GaAu₂Ta (space group No. 65) by MACE-MPA-0 (machine-learned potential) => unit cell volume 137.0 Å³, number of formula units Z 2
BaSrV4N8 (space group P-31m) by r2SCAN => conventional cell volume (14 atoms) 206.6 Å³
Na₄KI₅ (space group No. 71) by PET-OMat-S (machine-learned potential) => volume of the conventional unit cell 744.0 Å³, number of formula units Z 2, volume per atom 37.20 Å³
CuSe (space group No. 164) by PBE => volume of the unit cell (4 atoms) 85.88 Å³
Y₂Mg₈CaBa (space group No. 156) by PET-MAD-S 1.6 (machine-learned potential) => conventional cell volume 343.4 Å³, number of formula units Z 1
Ga₂Ag₂Te₃S (space group No. 5) by PET-OMAD-S+D3(BJ) (machine-learned potential) => unit cell volume 415.6 Å³, number of formula units Z 2, volume per atom 25.98 Å³
Ga₂Zr₃Hf₃O₂ (space group No. 8) by HSE06 => unit-cell volume (20 atoms) 331.2 Å³
CoMoTa₂ (space group No. 123) by BEEF-vdW => unit cell volume (Z = 1) 62.82 Å³
C₁₀H₁₁Cl₂NO₂ (space group No. 7) by r²SCAN+rVV10 => volume of the conventional unit cell 517.4 Å³, number of atoms in the cell 52
Zn₂HgCdSe₄ (space group No. 160) by SOGGA => unit-cell volume (hexagonal axes) 602.9 Å³, number of formula units Z 3
GaN (space group No. 194) by r²SCAN+rVV10 => unit-cell volume 61.38 Å³, number of atoms in the cell 4, volume per atom 15.34 Å³
CsYCd2Te4 (space group P3m1) by r2SCAN => unit cell volume (Z = 1) 301.4 Å³, volume per atom 37.68 Å³
In₃TlPAs₃ (space group No. 38) by PET-MAD-S 1.6 (machine-learned potential) => unit-cell volume (16 atoms) 452.3 Å³
CuLuSrS₃ (space group No. 63) by MACE-MPA-0 (machine-learned potential) => unit cell volume 505.5 Å³, number of atoms in the cell 24, volume per atom 21.06 Å³
B2 AuMg by PET-MAD-S 1.6 (machine-learned potential) => unit cell volume 35.24 Å³, number of formula units Z 1
VCrTe₄ (space group No. 14) by r²SCAN+rVV10 => volume of the unit cell (12 atoms) 299.0 Å³
InBr₃ (space group No. 12) by BLYP (remark: it relaxed far from the starting structure) => unit cell volume 1010 Å³, number of atoms in the cell 16
zinc-blende GaSb (space group F-43m) by r2SCAN => unit cell volume 230.8 Å³, number of atoms in the cell 8
MnZrSi (space group No. 189) by r2SCAN => unit cell volume 146.7 Å³, number of formula units Z 3
Zn₂BaO₃ (space group No. 71) by PBEsol+D3 => unit cell volume 155.6 Å³, number of atoms in the cell 12
Ti2WO7 (space group C2/m) by r²SCAN+U => unit cell volume 760.2 Å³, number of atoms in the cell 60
ZnBePb₂Se₄ (space group No. 47) by MACE-MPA-0 (machine-learned potential) => unit-cell volume (Z = 1) 200.1 Å³, volume per atom 25.02 Å³
Au₂Ag₃Ca (space group No. 44) by PBEsol => unit cell volume 230.4 Å³, number of formula units Z 2
CaBaAsI (space group No. 25) by PBEsol => cell volume V 184.8 Å³, number of formula units Z 1, volume per atom 46.19 Å³
BiZnMg₃CsAs₂ (space group No. 25) by PET-OMat-S (machine-learned potential) => unit-cell volume 234.0 Å³, number of formula units Z 1, volume per atom 29.25 Å³
As₄S₃Te₃ (space group No. 160) by PBE+D3(BJ) => volume of the conventional unit cell (hexagonal axes, 30 atoms) 695.6 Å³
HgZnCd₄Te₆ (space group No. 1) by HSE06 => conventional cell volume 410.3 Å³, number of atoms in the cell 12, volume per atom 34.19 Å³
beta-AlCo by rev-vdW-DF2 => volume of the conventional unit cell 22.81 Å³, number of atoms in the cell 2, volume per atom 11.41 Å³
SrGe₃Si₄ (space group No. 164) by r2SCAN => volume of the unit cell (16 atoms) 359.2 Å³, volume per atom 22.45 Å³
GaZn₂Sc₃ (space group No. 164) by LDA => cell volume V 104.2 Å³, number of formula units Z 1, volume per atom 17.36 Å³
Th₄C₂O (space group No. 166) by r2SCAN => conventional cell volume (hexagonal axes, Z = 3) 437.2 Å³
CuBaSb (space group No. 194) by r2SCAN => cell volume (6 atoms) 175.4 Å³, volume per atom 29.23 Å³